* MnZrTe3 (R-3, #148): r2SCAN+rVV10 net moment m per formula unit 0.00 μ_B
* LiSnCl3 (R3c): HSEsol total magnetic moment 0.00 μB/formula unit
* Hf5Cr3Zn4N4 (Cm, #8): PBEsol (remark: another spin order may be lower) total spin moment 3.20 μB/formula unit
* Ba3MgSi2O8 (C2/c): r2SCAN total magnetic moment 0.00 μB/formula unit